Simulation summary

| crystal | space group | functional | remark | result |
|---|---|---|---|---|
| Cu4Hg8Ga3NbS16 | I-4 | r²SCAN | - | net magnetic moment 0.00 μB/formula unit |
| Al(NO3)2F | P4_1 | r²SCAN+rVV10 | - | total spin moment 0.00 μB/formula unit |
| InSbSe | Pbam | r²SCAN+rVV10 | - | magnetic moment per formula unit 0.00 μB |
| NaLiSn2Br3Cl3 | R3 | r²SCAN+rVV10 | - | net moment 0.00 μB/formula unit |
| MgTi2Ir5B2 | P4/mbm | r²SCAN | - | total spin moment per formula unit 0.00 μB |
| MgNb2Si | Pbcm | r²SCAN | - | net moment 0.00 μB/formula unit |
| RbC2 | P6_3/mmc | r²SCAN+rVV10 | - | magnetic moment 0.00 μB/formula unit |
| CaYO(BO3) | Pnma | r²SCAN | - | total magnetic moment 0.00 μB/formula unit |
| BaSrSbI | R3m | r²SCAN | - | total spin moment 0.00 μB per formula unit |
| NaCuFe2O4 | Pc | r²SCAN | - | total magnetic moment 0.00 μB/formula unit |
| LaCuS2 | P2_1/c | r²SCAN | - | total magnetic moment 0.00 μB per formula unit |
| Hf2N | Pnnm | r²SCAN | - | net moment 0.00 μB/formula unit |
| Na2CeThTe4 | P2/m | r²SCAN+rVV10 | - | net magnetic moment 1.4 μB per formula unit |
| Li3Ag14HBr18 | P31m | r²SCAN+D4 | - | magnetic moment per formula unit 0.00 μB |
| Cs8Co2Se6I3 | Cm | r²SCAN+rVV10 | - | magnetic moment 0.00 μB per formula unit |
| Al4V2O9 | P-3c1 | r²SCAN+U | - | net magnetisation 0.00 μB per formula unit |
| MnPtSb | P4_2/mmc | r²SCAN | another spin order may be lower | magnetic moment per formula unit 4.62 μB |
| Cs2Au | I4/mmm | r²SCAN+rVV10 | - | magnetic moment 0.00 μB/formula unit |
| D03 TaW3 | - | revTPSS | - | magnetic moment 0.00 μB per formula unit |
| ScSi2O6 | P-1 | r²SCAN | - | magnetic moment 0.00 μB per formula unit |
| CsCu3MnSe4 | P21/m | r²SCAN | - | total spin moment 3.00 μB/formula unit |
| Ca2Co5Ge4 | Fmmm | r²SCAN | - | magnetic moment 0.00 μB/formula unit |
| VPt2S3Se3 | P3m1 | GGA-PBEsol | another spin order may be lower | magnetic moment per formula unit 1.14 μB |
| Mn3Co2PtIr2 | Fmm2 | GGA-PBEsol | not the ground state | magnetic moment per formula unit 0.00 μB |
| HfMoP | P4/nmm | r²SCAN | - | net magnetic moment 0.00 μB/formula unit |
| SrRh4Ge6 | P-6m2 | GGA-PBEsol | - | magnetic moment per formula unit 0.00 μB |
| Y2Ge3 | Immm | r²SCAN | - | total spin moment 0.00 μB per formula unit |
| PrP3O9·5H2O | P-1 | r²SCAN+rVV10 | 4f moments left out | total spin moment 0.00 μB/formula unit |
| AgNbMoO6 | Pnma | r²SCAN+rVV10 | - | net magnetisation 0.00 μB per formula unit |
| CdCl2-type nickel chloride | R-3m | r²SCAN+rVV10 | - | total spin moment 0.00 μB/formula unit |
| HfReSi | P-62m | r²SCAN | - | net magnetic moment 0.00 μB/formula unit |
| Cd4SeS3 | Pm-3m | HSE | - | total magnetic moment 0.00 μB/formula unit |